Computed values

Crystal, Space group, Theory, Result
KAu2F7, No. 15, r2SCAN, electron effective mass for density of states calculations 12 m_0; effective conduction band density of states (300 K) 1e+21 cm^-3; energy offset of the second conduction band from the first 0.01 eV; hole mass 9.6 m_0; hole DOS mass mdh 12 m_0; effective DOS Nv (T = 300 K) 1e+21 cm^-3
Na2PbNiF6, No. 12, r2SCAN+U, electron effective mass for density of states calculations 3.3 m_0; effective conduction band density of states (300 K) 1.5e+20 cm^-3; energy separation to the next conduction band of the same spin 0.19 eV; hole mass 3.3 m_0; hole DOS mass mdh 5.3 m_0; effective DOS Nv (T = 300 K) 3.1e+20 cm^-3
ZnNiVO4, No. 74, r2SCAN+U, electron effective mass for density of states calculations 4.7 m_0; effective conduction band density of states (300 K) 2.6e+20 cm^-3; energy separation to the next conduction band of the same spin 0.06 eV; energy distance to the bottom of the conduction band of opposite spin 0.73 eV; hole mass 2.8 m_0; hole DOS mass mdh 5.8 m_0
Ba2BeAs2, Ibam, r2SCAN+rVV10, electron effective mass for density of states calculations 0.49 m_0; effective conduction band density of states (300 K) 8.5e+18 cm^-3; energy offset of the second conduction band from the first 0.16 eV; hole mass 0.48 m_0; hole DOS mass mdh 2.8 m_0; effective DOS Nv (T = 300 K) 1.2e+20 cm^-3
LaAlSe2, No. 6, r2SCAN, electron effective mass for density of states calculations 0.77 m_0; effective conduction band density of states (300 K) 1.7e+19 cm^-3; energy offset of the second conduction band from the first 0.79 eV; hole mass 0.30 m_0; hole DOS mass mdh 0.64 m_0; effective DOS Nv (T = 300 K) 1.3e+19 cm^-3
RbBe2VF8, No. 148, r2SCAN+U, electron effective mass for density of states calculations 33 m_0; effective conduction band density of states (300 K) 4.8e+21 cm^-3; energy separation to the next conduction band of the same spin 2.25 eV; energy distance to the bottom of the conduction band of opposite spin 1.28 eV; hole mass 45 m_0; hole DOS mass mdh 21 m_0
Sr2CoSbO6, P21/c, r2SCAN+U, electron effective mass for density of states calculations 11 m_0; effective conduction band density of states (300 K) 9.5e+20 cm^-3; energy separation to the next conduction band of the same spin 0.00 eV; hole mass 1.1 m_0; hole DOS mass mdh 2.2 m_0; effective DOS Nv (T = 300 K) 8e+19 cm^-3
CuTeF6, No. 2, r2SCAN, electron effective mass for density of states calculations 3.5 m_0; effective conduction band density of states (300 K) 1.6e+20 cm^-3; energy separation to the next conduction band of the same spin 3.05 eV; hole mass 1.3 m_0; hole DOS mass mdh 1.7 m_0; effective DOS Nv (T = 300 K) 5.5e+19 cm^-3
Ba2CuMgMn2F14, P-1, r2SCAN+U, electron effective mass for density of states calculations 8.7 m_0; effective conduction band density of states (300 K) 6.5e+20 cm^-3; energy separation to the next conduction band of the same spin 0.00 eV; energy distance to the bottom of the conduction band of opposite spin 2.05 eV; hole mass 21 m_0; hole DOS mass mdh 7.9 m_0
Ca2LaPaS6, No. 146, r2SCAN+rVV10, electron effective mass for density of states calculations 34 m_0; effective conduction band density of states (300 K) 4.9e+21 cm^-3; energy offset of the second conduction band from the first 0.16 eV; hole mass 3.9 m_0; hole DOS mass mdh 11 m_0; effective DOS Nv (T = 300 K) 9e+20 cm^-3
Ac4O2Se3F2, P-3m1, r2SCAN, electron effective mass for density of states calculations 0.61 m_0; effective conduction band density of states (300 K) 1.2e+19 cm^-3; energy offset of the second conduction band from the first 0.58 eV; hole mass 1.7 m_0; hole DOS mass mdh 2.6 m_0; effective DOS Nv (T = 300 K) 1.1e+20 cm^-3
AgScSnS3, No. 62, r2SCAN, electron effective mass for density of states calculations 1.2 m_0; effective conduction band density of states (300 K) 3.3e+19 cm^-3; energy offset of the second conduction band from the first 0.06 eV; hole mass 1.1 m_0; hole DOS mass mdh 1.0 m_0; effective DOS Nv (T = 300 K) 2.6e+19 cm^-3